amorphous Ge14Te36S25Se25 | r2SCAN+rVV10 (remark: a learned potential made the glass; this method failed its lab check; its conductivities tend to be low) | κAF at 300 K 0.131 W/(m K) | heat diffusivity at 300 K 0.106 mm²/s
GaNbHfC(10-11) surface (P-3m1, trigonal), a half-occupied layer of C termination above Ga | r2SCAN | change in distance of the outermost C atoms from the slab midplane on relaxation -0.19 Å
NpCrOS2 (C2/m, monoclinic), Np-237 Mossbauer data | r2SCAN | Np IS vs. NpAl2 22 mm/s
Ag9BS6 (P1, triclinic) | r2SCAN | energy separation between the two highest valence bands 0.03 eV
Sr2Ni4Mg5Zn (Cmmm) | PBEsol | DOS within ~0.4 eV of EF 0.550 states/eV per atom | VRH shear modulus G 30.27 GPa | Hill-averaged Young's modulus 76.82 GPa | highest zone-center phonon frequency of the computed cell 372.1 cm-1 | VRH Poisson's ratio 0.269 | longitudinal wave velocity of the polycrystalline aggregate 4.737 km/s
Cs2CmCl8 (C2/m) | r2SCAN+rVV10 | ΔEf with SOC -1.792 eV per atom | DOS at EF with SOC 0.53 per eV per atom
CuCoHf4P2 (Pm, monoclinic) | r2SCAN | Hf 5d PDOS per atom integrated over occupied states 3.2 | mean energy of the filled hafnium 5d states measured from the Fermi level -2.42 eV | Co 3d PDOS per atom integrated over occupied states 7.8 | mean energy of the filled cobalt 3d states measured from the Fermi level -2.03 eV | Cu 3d PDOS per atom integrated over occupied states 9.6 | mean energy of the filled copper 3d states measured from the Fermi level -4.01 eV
Y14N9S5 (R-3m, rhombohedral) | r2SCAN, from the optical spectrum | ħω_p (Drude) 3.64 eV
BiZn2SbO6 (R-3, rhombohedral) | SevenNet-0 (machine-learned potential) (remark: without LO-TO splitting) | maximum zone-center phonon frequency (no LO-TO splitting) 612 cm-1
ordered In0.75Ga0.25Te0.25Se0.75 (Pm, monoclinic), 2D sheet, 1-layer slab | rev-vdW-DF2 (remark: doubtful) | surface electron affinity χ 4.34 eV
Rb3Dy2ErO6 (C2/m) | r2SCAN | me* 0.58 m_0
Rh17V36GeC18 (P-6m2, hexagonal) | r2SCAN | E_form -0.55 eV per atom
CsCl-type strontium telluride (Pm-3m, cubic) | r2SCAN+rVV10 | V/N 33.3 A^3/atom
Tl4Ba (C2/m, monoclinic) | r2SCAN | mean net atomic charge of Ba from Bader analysis 1.24 e | mean net atomic charge of Tl from Bader analysis -0.31 e
Zn3Ba2S5 (Cmmm, orthorhombic) | PBEsol | DOS within ~0.2 eV of EF 0.176 states/eV per atom
Be3Cs2Se4 (Ibam, orthorhombic) | r2SCAN | Cs 5p PDOS per atom integrated over occupied states 5.9 | centroid of the occupied Cs 5p PDOS (E_VBM = 0) -8.25 eV | Se 4p PDOS per atom integrated over occupied states 4.7 | centroid of the occupied Se 4p PDOS (E_VBM = 0) -1.83 eV
Pb3Ge3S2Se4 (P-3m1, trigonal) | r2SCAN | lattice constant a 4.108 Å | length of lattice vector c 20.37 Å | crystal density 6.803 g/cm^3 | mean nearest-neighbour distance 2.891 Å
Mg2Zn3S4Se (Imm2), (100) surface, 7.8 Å film | PBEsol | computed E_gap 2.51 eV
Mg5SrSi3 (Cmcm, orthorhombic) | r2SCAN | ε″ (interband, 3 eV) 26 | ε″ (interband, 5 eV) 4.8
Al6Cu3Ni2Co (Cmmm, orthorhombic), neutral V_Al center (14-fold site), 24-atom supercell, referenced to the pure elements | r2SCAN | defect formation energy 2.21 eV
InScSrBr6 (P-31c, trigonal) | r2SCAN+rVV10 | EFG Vzz (Sr) 2.36 ×10²¹ V/m² | EFG asymmetry parameter η at the Sr site 0.00 | unsigned quadrupole coupling constant (QCC) of Sr 17.4 MHz | highest NQR transition frequency for Sr 2.90 MHz | EFG Vzz (Sc) -0.173 ×10²¹ V/m² | EFG asymmetry parameter η at the Sc site 0.00
Cu4IrY (F-43m, cubic) | r2SCAN | plasma frequency 3.42 eV | root mean square (RMS) electron velocity on the Fermi surface 3.01 ×10⁵ m/s | ρλ 14.7 ×10⁻¹⁶ Ω m²
Er3Pt4 (R-3) | r2SCAN | CIE L* 79 | CIELAB a* (+ red, − green) -2 | CIE b* 5 | C*ab 6
Cs2Pb(NO3)2Cl2 (I41/amd), electrons | r2SCAN + SOC | S (300 K, doping 1e+18 cm⁻³) -506 uV/K | S (300 K, doping 1e+19 cm⁻³) -307 uV/K | S (300 K, doping 1e+20 cm⁻³) -109 uV/K | S (300 K, doping 1e+21 cm⁻³) -9 uV/K